DFT results

At the PET-OMAD-S (machine-learned potential) level, CsRbMg2Cl6 [Fm-3m] shows a cell volume of 1000 Å³ and a number of formula units Z of 4.
According to SevenNet-l3i5 (machine-learned potential), LaRh$_{2}$Si$_{2}$N [I4/mmm, no. 139] has a cell volume (Z = 2) of 194.8 Å³ and a volume per atom of 16.24 Å³.
At the DFT (r2SCAN) level, Sc$_{2}$GaAs [Cmcm, no. 63] shows a cell volume (16 atoms) of 326.1 Å³.
At the DFT-PBEsol level, PdGa$_{7}$Al$_{8}$Sb$_{16}$ [P1, no. 1] shows a cell volume (32 atoms) of 919.4 Å³.
According to DFT-PBEsol, ZnHfPtPd [F$\bar{4}$3m, no. 216] has a cell volume (16 atoms) of 253.8 Å³ and a volume per atom of 15.86 Å³.
According to DFT-PBE, CsSnClBr$_{2}$ [P4/mmm, no. 123] has a cell volume (5 atoms) of 196.0 Å³ and a volume per atom of 39.20 Å³.
According to r2SCAN+U, Fe3Cr4Nb3O20 [Cmmm] has a cell volume (Z = 2) of 632.4 Å³.
According to PET-OMat-S (machine-learned potential), Zn5S4Se [Imm2] has a cell volume (20 atoms) of 416.9 Å³.
At the r2SCAN+rVV10 level, LiLaS$_{2}$ [P3m1, no. 156] shows a cell volume (4 atoms) of 100.9 Å³.
According to DFT-PBEsol, NbRuRhPt [Pmmm, no. 47] has a cell volume (4 atoms) of 58.04 Å³ and a volume per atom of 14.51 Å³.
At the r2SCAN+SOC level, In$_{3}$AuBi$_{4}$ [I$\bar{4}$2m, no. 121] shows a cell volume (Z = 2) of 599.2 Å³ and a volume per atom of 37.45 Å³.
At the DFT (r2SCAN) level, ZnAl2S4 [I-42m] shows a cell volume of 289.8 Å³ and a number of formula units Z of 2.
At the r2SCAN+rVV10 level, Cs3YAs2 [Ibam] shows a cell volume of 1012 Å³, a number of atoms in the cell of 24 and a volume per atom of 42.18 Å³.
At the DFT-PBEsol level, Ba$_{2}$Pb$_{6}$Se$_{5}$S$_{3}$ [I4/mmm, no. 139] shows a cell volume of 932.8 Å³ and a number of formula units Z of 2.
According to DFT (r2SCAN), VRuOsGa [F$\bar{4}$3m, no. 216] has a cell volume of 215.5 Å³ and a number of atoms in the cell of 16.
According to DFT (r2SCAN), LaCu$_{2}$P$_{2}$ [I4/mmm, no. 139] has a cell volume of 170.7 Å³ and a number of formula units Z of 2.
At the DFT-PBEsol level, TiMo$_{5}$Al$_{2}$ [P$\bar{4}$m2, no. 115] shows a cell volume of 119.9 Å³ and a number of atoms in the cell of 8.
According to r2SCAN+rVV10, monoclinic K2S3U [C2/m, no. 12] has a cell volume of 654.5 Å³, a number of atoms in the cell of 24 and a volume per atom of 27.27 Å³.
According to DFT-PBEsol, YNiF$_{5}$ [C2/c, no. 15] (remark: not the ground state) has a cell volume of 393.7 Å³, a number of formula units Z of 4 and a volume per atom of 14.06 Å³.
At the DFT-PBEsol level, LiGeB$_{6}$ [Cmce, no. 64] shows a cell volume (64 atoms) of 574.1 Å³.
According to DFT (r2SCAN), Na$_{2}$AuTl [Pnma, no. 62] has a cell volume (Z = 4) of 392.0 Å³ and a volume per atom of 24.50 Å³.
According to SevenNet-l3i5 (machine-learned potential), Ni$_{4}$SnSiO$_{8}$ [F$\bar{4}$3m, no. 216] has a cell volume of 585.9 Å³ and a number of formula units Z of 4.
At the DFT (r2SCAN) level, LaCu$_{2}$Al$_{2}$ [I4/mmm, no. 139] shows a cell volume of 189.6 Å³ and a number of formula units Z of 2.
According to r2SCAN+rVV10, Ba$_{2}$YGaTe$_{5}$ [Cmc2$_{1}$, no. 36] has a cell volume (36 atoms) of 1274 Å³.
According to SevenNet-0 (machine-learned potential), HfZrGe$_{2}$ [P4/mmm, no. 123] has a cell volume of 81.81 Å³ and a number of atoms in the cell of 4.
According to DFT (r2SCAN), MgZnIn$_{2}$F$_{6}$ [Fm$\bar{3}$m, no. 225] has a cell volume (40 atoms) of 548.8 Å³.
According to DFT (r2SCAN), RbKMnF$_{6}$ [F$\bar{4}$3m, no. 216] has a cell volume (Z = 4) of 574.2 Å³.
At the DFT (LDA) level, Nb$_{4}$Ni [Fmmm, no. 69] shows a cell volume (Z = 4) of 315.4 Å³ and a volume per atom of 15.77 Å³.
According to DFT (r2SCAN), CoCr$_{2}$Se$_{4}$ [C2/m, no. 12] has a cell volume (14 atoms) of 265.7 Å³.
At the PBE+D3(BJ) level, Li$_{2}$P$_{3}$ [C2/m, no. 12] shows a cell volume of 357.8 Å³ and a number of formula units Z of 4.
According to DFT (r2SCAN), ZnCdSn$_{4}$O$_{6}$ [Pm, no. 6] has a cell volume of 216.8 Å³ and a number of formula units Z of 1.
According to DFT (r2SCAN), Ca$_{2}$ZnBi$_{2}$ [Pmmn, no. 59] has a cell volume of 299.2 Å³ and a number of formula units Z of 2.